titanium orthosilicate (F-43m, No. 216) by SevenNet-0 (machine-learned potential) => unit cell volume (24 atoms) 501.3 Å³
NiSSe (P21/c, No. 14) by DFT (PBE) => unit cell volume 197.5 Å³, number of atoms in the cell 12, volume per atom 16.46 Å³
C4MoW3 (Amm2, No. 38) by HSE12s+SOC => unit cell volume (16 atoms) 162.8 Å³
Mn4Nb5W (P4/mmm, No. 123) by r2SCAN meta-GGA => unit cell volume 148.0 Å³, number of atoms in the cell 10
Ir15La16O48Pt (P-1, No. 2) by r2SCAN meta-GGA => unit cell volume (Z = 1) 1022 Å³
C12H12Br2Cl2CuN2 (P-1, No. 2) by r2SCAN+rVV10 => unit cell volume 365.8 Å³, number of atoms in the cell 31
LaPtAs (I41md) by SevenNet-0 (machine-learned potential) => unit cell volume (Z = 4) 276.1 Å³, volume per atom 23.00 Å³
Bi2O4Pd (P4/ncc, No. 130) by r2SCAN meta-GGA => unit cell volume 445.5 Å³, number of atoms in the cell 28
CdCo3O4 (Pm, No. 6) by DFT (PBE) (remark: not the ground state) => unit cell volume (Z = 1) 103.4 Å³
CTe2 (P42/mnm) by vdW-DF3-opt2 => unit cell volume (6 atoms) 212.4 Å³
full-Heusler Fe2SiTi by r2SCAN+rVV10 => unit cell volume 178.7 Å³, number of atoms in the cell 16, volume per atom 11.17 Å³
mackinawite (iron(II) sulfide) by r2SCAN meta-GGA => unit cell volume 77.96 Å³, number of formula units Z 2, volume per atom 19.49 Å³
K3NpPu3Te8 (R-3m, No. 166) by r2SCAN+rVV10 => unit cell volume (hexagonal axes) 1736 Å³, number of atoms in the cell 45, volume per atom 38.57 Å³
CGe2Sn (P3m1, No. 156) by r2SCAN+rVV10 => unit cell volume 167.3 Å³, number of atoms in the cell 8, volume per atom 20.91 Å³
F3Ge3O4P (P1, No. 1) by SevenNet-0 (machine-learned potential) => unit cell volume 200.2 Å³, number of formula units Z 1
chalcopyrite cadmium germanium phosphide (I-42d, No. 122) by PBEsol+D3 => unit cell volume 346.7 Å³, number of formula units Z 4
ScYZn6 (P4/mmm, No. 123) by DFT-LDA => unit cell volume 120.2 Å³, number of atoms in the cell 8
AgBiO2 (R-3m) by SevenNet-l3i5+D3(BJ) (machine-learned potential) => unit cell volume (hexagonal axes, 12 atoms) 222.0 Å³
InGa2N2Sb (P3m1) by PET-OMAD-S (machine-learned potential) => unit cell volume (Z = 1) 100.9 Å³
C2GeZr (P3m1, No. 156) by SCAN+rVV10 => unit cell volume 57.04 Å³, number of formula units Z 1, volume per atom 14.26 Å³
GeIrNi2Si2 (Pm, No. 6) by DFT (PBEsol) => unit cell volume 151.3 Å³, number of atoms in the cell 12
CrCuHfSe4 (Imma, No. 74) by r2SCAN meta-GGA => unit cell volume (Z = 4) 607.9 Å³
Mn2NaO4Rb (Pmmn, No. 59) by r2SCAN+U+rVV10 => unit cell volume 198.4 Å³, number of formula units Z 2
Cd3Mg2Se5 (Cmc21, No. 36) by r2SCAN+rVV10 => unit cell volume 1097 Å³, number of atoms in the cell 40, volume per atom 27.42 Å³
cadmium hafnate (R-3, No. 148) by HSE06 hybrid DFT => unit cell volume (hexagonal axes, Z = 6) 394.1 Å³
CuIrNbRu (Pmmm, No. 47) by optB88-vdW => unit cell volume 58.25 Å³, number of formula units Z 1
GeN8Si2SnZn4 (P1, No. 1) by DFT (PBE) => unit cell volume 186.4 Å³, number of formula units Z 1
Mn2S6Ti (C2/m, No. 12) by rVV10 => unit cell volume (Z = 2) 342.8 Å³
calcium hydride (P4/nmm, No. 129) by CHGNet 0.3.0+D3(BJ) (machine-learned potential) => unit cell volume (Z = 2) 69.48 Å³, volume per atom 11.58 Å³
LuZrFeGe2 (C2/m) by HSE06 hybrid DFT => unit cell volume 350.7 Å³, number of formula units Z 4, volume per atom 17.53 Å³
TiAs (P63/mmc) by PET-OMat-S (machine-learned potential) => unit cell volume 139.6 Å³, number of atoms in the cell 8
Sb10Se3 (R-3m, No. 166) by r2SCAN+D4 => unit cell volume (hexagonal axes) 1158 Å³, number of formula units Z 3